Calculated properties

At the DFT-LDA level, Y3Co3Sn in Cmcm shows a computed band gap of 0.00 eV.
At the r2SCAN+rVV10 level, P63/mcm Ti5Si3(0001) on F-43m GaP(111)B shows a shortest distance across of 2.39 Å and an interface dipole of -2.52 eV.
At the HSE06 + SOC level, Ge4TeSe3 in Pmn21 shows a undoped carriers of each sign (600 K) of 2.5e+16 per cm³ and a undoped carriers of each sign (900 K) of 7.8e+17 per cm³.
According to HSE06 + SOC, conduction electrons in MgCa2BaSi2O8 in P-3 has a Seebeck coefficient at 600 K (doping 1e+18 per cm³) of -471 μV/K, a Seebeck coefficient at 600 K (doping 1e+19 per cm³) of -276 μV/K and a Seebeck coefficient at 600 K (doping 1e+20 per cm³) of -111 μV/K.
According to r2SCAN meta-GGA, CuLuPbSe3 in Cmcm has a formation energy of -1.14 eV per atom.
At the r2SCAN+rVV10 level, C4H10N4Si in P21 shows an electron mass (along b) of 5.5 m_e and an electron mass (at 8° from [101]) of 33 m_e.
At the r2SCAN meta-GGA level, MoLa2N3 in Immm shows a volume of 15.8 Å³ per atom.
According to r2SCAN+rVV10, orthorhombic NiSi(001) with a hexagonal Ru(10-11) overlayer has a work of separation of 4.45 J/m², a shortest distance across of 2.26 Å and a contact potential of 0.451 eV.
According to r2SCAN shifted to the HSE06 gap, OsSm3O7 in Cmcm has a refractive index at long wavelengths of 2.22, an electronic permittivity of 4.91, a refractive index at 589 nm of 2.35, a birefringence at long wavelengths of 0.101, a birefringence at 589 nm of 0.214 and an onset of direct absorption at 1 per μm of 2.64 eV.
According to TM, Sc3YO8 in Cm (remark: doubtful: it includes the strain energy of another functional's geometry) has a formation energy of -3.01 eV per atom.
According to r2SCAN meta-GGA, Zn7P10 in Fdd2 (at 300 K) has a frequency below which heat is carried (50%) of 29 cm-1 and a frequency below which heat is carried (90%) of 138 cm-1.
According to r2SCAN meta-GGA, Ni15TaGe4 in P4/mmm has an interband ε2 (3 eV) of 13 and an interband ε2 (5 eV) of 8.6.
According to r2SCAN meta-GGA, Cu8Au2Ge in C2/m has a plasma frequency of 5.71 eV, a rms Fermi velocity of 7.41 ×10⁵ m/s, a resistivity times mean free path of 11.9 ×10⁻¹⁶ Ω m², a lowest plasma frequency of 4.94 eV, a highest plasma frequency of 6.46 eV and a resistivity times mean free path along best axis of 9.62 ×10⁻¹⁶ Ω m².
According to PBEsol+DMFT, Ni2AgAuSe8 in C2/m has a largest lasting moment of a d shell in the paramagnet of 0.177 μB, a largest instantaneous moment of a d shell of 1.095 μB and a mass enhancement of the quasiparticles of 1.197.
According to r2SCAN meta-GGA, CuIrSrGe2 in I-4m2 has a wavelength (dip in reflectance) of 580 nm and a reflectance (dip in reflectance) of 26 %.
At the HSE06 hybrid DFT level, PdTe2O5 in C2/c shows a computed least direct gap of 2.59 eV, a computed band gap with spin-orbit coupling of 2.57 eV and a computed least direct gap with spin-orbit coupling of 2.57 eV.
According to HSE06 hybrid DFT, Ra2CuP2O8 in C2/m has a sizes of the largest moments within atomic spheres (Cu) of 0.76 μB.
According to r2SCAN with HSE06 band edges, Mo_Ta in Ta3N5 (tritantalum pentanitride) in Cmcm (site 8f at 0 0.13 0.56) has an emission width at 300 K (hole capture at charge 0) of 0.46 eV.
At the HSE06 hybrid DFT level, a (102)-oriented surface of CdTlBr3 in Pnma (Tl termination above Br, from the bulk band edges) shows a surface electron affinity of 2.90 eV.
According to r2SCAN meta-GGA, LiNiN in Pmc21 has a field gradient Vzz (Li) of 0.184 ×10²¹ V/m², a field gradient's asymmetry (Li) of 0.34, a quadrupole coupling size (Li) of 0.178 MHz, a highest NQR line (Li) of 0.091 MHz, a field gradient Vzz (Ni) of -2.38 ×10²¹ V/m² and a field gradient's asymmetry (Ni) of 0.34.
According to r2SCAN meta-GGA, melilite-type CdBa2Ge2O7 has an electron effective mass of 0.41 electron masses.
At the r2SCAN meta-GGA level, Y2ScPt2 in P4/mbm shows a colour CIELAB (L*) of 79, a colour CIELAB (a*) of -2, a colour CIELAB (b*) of 12 and a colour CIELAB (C*) of 12.
At the r2SCAN+rVV10 with HSE06 band edges level, W_Pa in Sn2PaK3S6 in C2/m shows a zero phonon line (hole capture at charge -1) of 1.08 eV, a relaxation energy (hole capture at charge -1) of 0.31 eV, a mean phonon energy (hole capture at charge -1) of 32 meV, a lower bound on the Huang Rhys factor (hole capture at charge -1) of 9.6, a classical barrier to nonradiative capture (hole capture at charge -1) of 0.49 eV and an emission peak if radiative (hole capture at charge -1) of 0.77 eV.
At the r2SCAN meta-GGA level, CuYCaAs2 in P63mc shows a field gradient Vzz (Ca) of -0.12 ×10²¹ V/m², a field gradient's asymmetry (Ca) of 0.00, a quadrupole coupling size (Ca) of 0.121 MHz, a highest NQR line (Ca) of 0.026 MHz, a field gradient Vzz (Y) of 0.56 ×10²¹ V/m² and a field gradient's asymmetry (Y) of 0.00.
According to r2SCAN meta-GGA, C5H8LiNO4 in P1 has a powder d of 0.83 pm/V, a largest d with pump and harmonic polarised alike of 1.50 pm/V and a Miller ratio of 0.230 pm/V.
At the rev-vdW-DF2 level, Mg2Ge3ZnO6 in Pm shows a volume of 13.4 Å³ per atom.
According to r2SCAN meta-GGA, SnIn4Mg5 in P4/mmm has a width of hyperbolic range of 0.15 eV and a mean interband ε2 from 800 to 2500 nm of 22.
According to HSE06 hybrid DFT, the (100) surface of Mg2AgAlSe4 in I-42m (5.9 Å film) has a computed band gap of 2.23 eV.
At the r2SCAN meta-GGA level, Ag2RbPSeS3 in Cm shows a field gradient Vzz (P) of -0.46 ×10²¹ V/m², a field gradient's asymmetry (P) of 0.94, a field gradient Vzz (Se) of 43.6 ×10²¹ V/m² and a field gradient's asymmetry (Se) of 0.55.
At the r2SCAN+rVV10 level, C7H9NO in P21/c shows an electron effective mass of 2.80 electron masses.
At the r2SCAN meta-GGA level, SnPd2SrSi in P4/nmm shows an interband ε2 (0.5 eV) of 44, an interband ε2 (0.75 eV) of 48, an interband ε2 (1 eV) of 41, an interband ε2 (1.25 eV) of 29, an interband ε2 (1.5 eV) of 27 and an interband ε2 (2 eV) of 10.
At the r2SCAN meta-GGA level, Ti6C4P in Cmcm shows a mean Bader basin volume (Ti) of 9.0 Å³, a mean Bader basin volume (C) of 13.1 Å³ and a mean Bader basin volume (P) of 21.3 Å³.